First-principles data

We ran r²SCAN on Os4UB4 (space group I41/acd) and found that its electronic density of states at the Fermi level N(EF) is 0.14 per eV per atom.